Calculated properties

trigonal Mg$_2$SeTe (P3m1) by SCAN → unit cell volume 118.5 Å³, number of formula units Z 1, volume per atom 29.63 Å³
tetragonal CdMnSn intermetallic (P4/nmm) by r2SCAN+rVV10 (remark: not the ground state) → unit cell volume (Z = 2) 126.9 Å³
Al$_{6}$CoCu$_{4}$Ir (P2/m, No. 10) by DFT (LDA) → unit cell volume 157.9 Å³, number of atoms in the cell 12
GeSi2 (Imm2) by DFT-r2SCAN → unit cell volume (Z = 4) 251.0 Å³
rhombohedral InGaPSb (R3m) by PET-OMat-S (machine-learned potential) → unit cell volume (hexagonal axes) 341.3 Å³, number of formula units Z 3
monoclinic Pb$_2$Si$_3$C$_3$ (Pm) by DFT-r2SCAN → unit cell volume (8 atoms) 131.5 Å³, volume per atom 16.44 Å³
cubic aluminum arsenide by PET-MAD-S 1.6 (machine-learned potential) → unit cell volume 183.4 Å³, number of atoms in the cell 8
Li3MnFe2O6 (C2/m) by PBE+U → unit cell volume (Z = 2) 226.1 Å³
rhombohedral SrZrPI (R3m) by DFT-PBEsol → unit cell volume (hexagonal axes) 315.5 Å³, number of atoms in the cell 12, volume per atom 26.29 Å³
monoclinic Ge$_2$N$_2$O (Cc) by DFT-r2SCAN → unit cell volume 265.1 Å³, number of atoms in the cell 20
monoclinic tungsten molybdenum oxide (WMoO$_6$) (C2/m) by DFT-PBE → unit cell volume 219.6 Å³, number of formula units Z 2, volume per atom 13.72 Å³
trigonal lead germanide (PbGe$_7$) (P3m1) by SevenNet-0 (machine-learned potential) → unit cell volume 210.6 Å³, number of formula units Z 1, volume per atom 26.33 Å³
Cu2ZnSnS3Se (P1) by DFT-r2SCAN → unit cell volume (8 atoms) 164.8 Å³
hexagonal rubidium manganese bromide (P6$_3$cm) by r2SCAN+U+rVV10 → unit cell volume 920.7 Å³, number of atoms in the cell 30
tetragonal CaCdBi intermetallic (I4/mmm) by PET-OMAD-S (machine-learned potential) → unit cell volume 328.3 Å³, number of atoms in the cell 12
monoclinic Ti$_5$Mg$_2$ intermetallic (C2/m) by DFT-PBEsol → unit cell volume 245.4 Å³, number of formula units Z 2, volume per atom 17.53 Å³
monoclinic bismuth scandium nitride (BiScN$_2$) (C2/m) by DFT-PBE → unit cell volume (Z = 4) 233.1 Å³
tetragonal YBiO$_2$I$_2$ (P4mm) by HSE06+D3(BJ) → unit cell volume 136.7 Å³, number of atoms in the cell 6, volume per atom 22.79 Å³
MoBr3 (Pmmn) by r2SCAN+D4 → unit cell volume (16 atoms) 472.2 Å³, volume per atom 29.51 Å³
tetragonal Ti$_2$AlSn intermetallic (I-4m2) by optPBE-vdW → unit cell volume 144.4 Å³, number of atoms in the cell 8
triclinic AgCuCdGeSe$_3$S (P1) by DFT-HSE06 → unit cell volume (Z = 1) 192.4 Å³, volume per atom 24.05 Å³
CuCdAlS3 (Cm) by DFT-r2SCAN → unit cell volume 245.5 Å³, number of atoms in the cell 12
Ta4CoGe (I422) by DFT-PBEsol → unit cell volume 189.4 Å³, number of formula units Z 2
tetragonal iron(II) sulfide (P4/nmm) by DFT (LDA) → unit cell volume 60.65 Å³, number of formula units Z 2